Simulation summary

crystal  space group  method  states at the Fermi level [per eV per atom]
Ra2Au  Pnnm  DFT-r2SCAN  0.77
GaIrNb  P-62m, #189  DFT-r2SCAN  0.37